Simulation summary

[hybrid DFT (HSE06)] Hf3B4 (#71), P = 5 GPa: volume = 11 Å³/atom
[DFT (r2SCAN)] Ba2Pt6AlGe (#12): states at the Fermi level per eV per atom of its element (Ba 5d) = 0.16, states at the Fermi level per eV per atom of its element (Pt 5d) = 0.22, states at the Fermi level per eV per atom of its element (Al 3p) = 0.29, states at the Fermi level per eV per atom of its element (Ge 4s) = 0.058, states at the Fermi level per eV per atom of its element (Ge 4p) = 0.36
[r2SCAN with HSE06 band edges] Cu2InAlS4 (I-42m), Cr on Cu's site: unpaired electrons (charge +1) = 4, unpaired electrons (charge 0) = 5
[r2SCAN+DMFT at 600 K with a fixed double counting] V3MnC2 (#7), double counting: fixed, bands: r2scan, kelvin: 600: magnetic ions' share of the states at the poorer edge of the gap by DMFT, taken as 0 if there is no gap or a wide band sets it = 0.00 %
[r2SCAN+U] MnNbF6 (#2): mean phonon frequency (Mn) = 197 cm-1, mean phonon frequency (Nb) = 249 cm-1, mean phonon frequency (F) = 263 cm-1
[DFT (r2SCAN)] Ni3S2 (#63): states at the Fermi level per eV per atom of its element (Ni 3d) = 0.59, states at the Fermi level per eV per atom of its element (S 3p) = 0.27
[r2SCAN with HSE06 band edges] alumotantite (AlTaO4), hydrogen interstitial defect (H_i) (remark: further charges may be stable): transition level above valence band (+1/0) = 4.46 eV, transition level below conduction band (+1/0) = 0.50 eV
[CCSD(T) embedded in RPA+] wurtzite GaN, vacancy-mediated aluminum diffusion on the gallium sublattice, charge state -3 (remark: this method missed its lab check): migration barrier (within the (0 0 1) plane) = 2.19 eV
[r2SCAN shifted to the HSE06 gap] CaRuO4 (#2): refractive index at 589 nm (at 44° from b) = 2.42, refractive index at 589 nm (at 36° from c) = 2.49, refractive index at 589 nm (at 13° from a) = 2.67
[r2SCAN+rVV10] I41md TaAs(101) on P31c Ge3N4(10-10): shortest distance across = 1.94 Å, interface dipole = 0.195 eV
[DFT (r2SCAN)] (11-20) wurtzite BP surface, outermost layer BP, subsurface BP: outer atoms move out from slab middle (B) = -0.32 Å, outer atoms move out from slab middle (P) = 0.05 Å
[DFT (r2SCAN)] Cs2CuAgCrTe4 (#8): volume = 32 Å³/atom
[r2SCAN+rVV10] CsLiCeTe3 (#11): electrons per atom (filled shells, Cs 5p) = 6.0, band centre from the valence band top (filled shells, Cs 5p) = -8.01 eV, electrons per atom (filled shells, Ce 5d) = 2.2, electrons per atom (filled shells, Ce 4f) = 1.0, band centre from the valence band top (filled shells, Ce 4f) = -0.50 eV, electrons per atom (filled shells, Te 5s) = 1.7
[r2SCAN+rVV10] Cs2Cu2PdBr6 (#12): field gradient Vzz (Cs) = 4.07 ×10²¹ V/m², field gradient's asymmetry (Cs) = 0.16, quadrupole coupling size (Cs) = 0.337 MHz, highest NQR line (Cs) = 0.072 MHz, field gradient Vzz (Cu) = 8.96 ×10²¹ V/m², field gradient's asymmetry (Cu) = 0.18
[DFT (r2SCAN)] Zr2Cu2Al (#65): resistivity times mean free path along worst axis = 16.1 ×10⁻¹⁶ Ω m²
[hybrid DFT (HSE06)] Zr8Pd (#139): computed band gap = 0.0 eV
[r2SCAN+rVV10 with HSE06 band edges] Be2Te7Cl6 (#58), oxygen at the chlorine position (O_Cl), Wyck. 8h, x/a = 0.14, y/b = 0.15, z/c = 0.15: zero phonon line (electron capture at charge 0) = 1.11 eV, relaxation energy (electron capture at charge 0) = 0.34 eV, mean phonon energy (electron capture at charge 0) = 42 meV, classical barrier to nonradiative capture (electron capture at charge 0) = 0.43 eV, emission peak if radiative (electron capture at charge 0) = 0.77 eV, emission width at 300 K (electron capture at charge 0) = 0.34 eV
[DFT (PBEsol)] MgZn5S3Te3 (#156), -0.75% axial strain in the [11-20] direction: lattice constant a = 4.088 Å, lattice constant c = 19.97 Å, density = 4.795 g/cm³, mean distance to the nearest neighbour = 2.451 Å, shortest distance from Zn to its first shell of neighbours = 2.310 Å, longest distance from Zn to its first shell of neighbours = 2.635 Å
[DFT (r2SCAN)] Hf2V2C3N (#12): density of states within about 0.4 eV of the Fermi level = 0.357 states/eV per atom
[r2SCAN+rVV10] Y5RuSb2 (#62): states at Fermi level with spin-orbit coupling = 0.73 per eV per atom
[SOGGA11] W2NiPt (#25), P = 2 GPa: volume = 15 Å³/atom
[DFT (r2SCAN)] Zr2FeCo3 (#166): mean Bader charge (Zr) = 1.39 e, mean Bader charge (Fe) = -0.41 e, mean Bader charge (Co) = -0.79 e
[r2SCAN with spin–orbit coupling] ordered SiTe1.5S0.5 (#8): valence spin splitting = 32 meV, conduction spin splitting = 3 meV, conduction spin splitting coefficient α = 0.12 eV Å
[r2SCAN+rVV10] ZrNi3(10-10) on BaZrN2(001) (remark: this method failed a lab check: work of separation): work of separation = 2.13 J/m²
[DFT (r2SCAN)] ZrTi2Ru3 (P4/mmm): absorption of a small sphere in water (400 to 700 nm) = 7.1 μm²/μm³, absorption of a small sphere in water (700 to 1350 nm) = 3.4 μm²/μm³
[DFT (r2SCAN)] CaMg2Au (#63): resistivity times mean free path along worst axis = 24.1 ×10⁻¹⁶ Ω m²
[DFT (r2SCAN)] Ba2Ir3Sn5 (#72): field gradient Vzz (Ba) = 2.93 ×10²¹ V/m², field gradient's asymmetry (Ba) = 0.31, quadrupole coupling size (Ba) = 16.7 MHz, highest NQR line (Ba) = 8.50 MHz
[DFT (r2SCAN)] Sr2Rh5B4 (#69): electron phonon coupling lambda = 0.65, three lowest branches share of lambda = 10 %, superconducting temperature = 6.1 K, superconducting temperature anisotropic = 9.1 K, superconducting temperature by McMillan's formula = 7.1 K, superconducting temperature by Allen and Dynes formula = 7.3 K
[DFT (r2SCAN)] MgO (#225), vacancy–nitrogen complex (V_Mg–N_O) (remark: N_O–v_Mg can rearrange into a lower defect): binding energy (positive if they attract) (N_O(+1) + v_Mg(0) → N_O–v_Mg(+1)) = 2.64 eV, binding energy (positive if they attract) (N_O(+1) + v_Mg(-2) → N_O–v_Mg(-1)) = 1.42 eV, binding energy (positive if they attract) (N_O(0) + v_Mg(-2) → N_O–v_Mg(-2)) = 0.29 eV, binding energy (positive if they attract) (N_O(-1) + v_Mg(-2) → N_O–v_Mg(-3)) = -1.64 eV
[DFT (r2SCAN)] Ba2Pd2Ga3 (#12): electrons per atom (filled shells, Ba 5p) = 5.9, band centre from the Fermi level (filled shells, Ba 5p) = -14.06 eV, electrons per atom (filled shells, Pd 4d) = 9.4, band centre from the Fermi level (filled shells, Pd 4d) = -3.29 eV, electrons per atom (filled shells, Ga 4s) = 1.3, band centre from the Fermi level (filled shells, Ga 4s) = -6.18 eV
[r2SCAN+rVV10 with HSE06 band edges] Cu2ZnGeSe4(001) on InN(10-10): valence offset (film less substrate) = 0.755 eV, conduction offset (film less substrate) = 0.866 eV
[DFT (PBEsol)] ScMnCl5 (#15): density = 2.408 g/cm³, mean distance to the nearest neighbour = 2.364 Å, lattice constant a = 9.722 Å, lattice constant b = 9.489 Å, lattice constant c = 9.573 Å, β of the conventional cell = 120.1 °